DFT results

Crystal  Space group  Method  Remark  Result
Cs2TiF2Cl4  No. 12  LDA  -  cell volume 450.6 Å³; number of atoms in the cell 18
galena (PbS)  Fm-3m  r2SCAN  -  volume of the conventional unit cell 213.3 Å³; number of atoms in the cell 8
V7Ru  No. 139  r2SCAN  -  unit cell volume (16 atoms) 210.6 Å³; volume per atom 13.16 Å³
spinel ZnCr2Se4  -  vdW-DF-cx  -  volume of the unit cell 1147 Å³; number of formula units Z 8; volume per atom 20.48 Å³
CuAu-I ordered InGaAs2  No. 115  PBE+D3  -  unit cell volume 105.1 Å³; number of formula units Z 1
Au2CdSnS4  I-42m  SevenNet-0 (machine-learned potential)  doubtful: it relaxed to a cell whose proportions differ from the given one's by over 8%  unit cell volume (Z = 2) 406.5 Å³
Ag3NpO4  No. 69  SevenNet-l3i5 (machine-learned potential)  -  conventional cell volume 981.6 Å³; number of atoms in the cell 64
Ba2LaTi2O7  No. 139  r2SCAN+U  -  volume of the unit cell 337.2 Å³; number of atoms in the cell 24
ZrTiO4  I-4m2  MACE-MPA-0+D3(BJ) (machine-learned potential)  -  cell volume (12 atoms) 158.3 Å³
β-ditantalum nitride  -  HSE06  -  unit-cell volume (9 atoms) 118.8 Å³
YCo4B  No. 191  PBE  -  unit cell volume (12 atoms) 148.2 Å³; volume per atom 12.35 Å³
ZrNbAl  P63/mmc  SCAN  -  cell volume 111.9 Å³; number of formula units Z 2
HfSc3B8  P6/mmm  PBEsol  -  conventional cell volume (Z = 1) 117.7 Å³
Na6Fe3(PO4)4  P-1  r2SCAN+U  -  volume of the unit cell (29 atoms) 327.7 Å³
Gd2Mo4Si5  No. 72  PBE+U  -  unit cell volume (44 atoms) 728.6 Å³
HfSnS4  No. 10  PET-MAD-S 1.6+D3(BJ) (machine-learned potential)  -  volume of the conventional unit cell (Z = 1) 136.3 Å³
W2SnP  No. 99  HSEsol  -  cell volume 64.10 Å³; number of atoms in the cell 4
KAg2SbSe4  No. 23  PBE  -  unit cell volume 492.5 Å³; number of formula units Z 2
MgMnTa2Se6  No. 166  r2SCAN+rVV10  -  conventional cell volume (hexagonal axes, 30 atoms) 615.9 Å³
VPdCoNi  No. 47  LDA  -  volume of the unit cell (Z = 1) 45.82 Å³
CdHg4Se2Te3  R3m  Stillinger-Weber (force field)  -  cell volume V (hexagonal axes) 943.6 Å³; number of atoms in the cell 30
scheelite-type strontium tungstate  -  PET-OMAD-S (machine-learned potential)  -  volume of the conventional unit cell 346.1 Å³; number of atoms in the cell 24
Li2NiAlO4  No. 74  r2SCAN  -  cell volume V 255.0 Å³; number of formula units Z 4
In2AsN  No. 115  PBEsol  -  cell volume (4 atoms) 84.66 Å³; volume per atom 21.17 Å³
Hf2Ga  No. 140  PBEsol  -  conventional cell volume 228.7 Å³; number of formula units Z 4
BaAu2Sb2  P21/m  r2SCAN+rVV10  -  cell volume V 262.7 Å³; number of atoms in the cell 10; volume per atom 26.27 Å³
Ge2NiCl6  No. 147  rVV10  -  unit cell volume 217.8 Å³; number of atoms in the cell 9; volume per atom 24.20 Å³
Ba4SbTe2I  I4/mmm  r2SCAN  -  unit cell volume (16 atoms) 715.8 Å³
Ba4Lu4HfO12  No. 147  r2SCAN  -  unit cell volume 331.2 Å³; number of atoms in the cell 21; volume per atom 15.77 Å³
HgTe  F-43m  r2SCAN+rVV10  -  unit-cell volume (8 atoms) 277.8 Å³
LaCeBi  No. 139  r2SCAN  -  unit cell volume (12 atoms) 398.6 Å³
Al2Cr2Se5  No. 194  r2SCAN+rVV10  -  unit-cell volume 404.6 Å³; number of atoms in the cell 18; volume per atom 22.48 Å³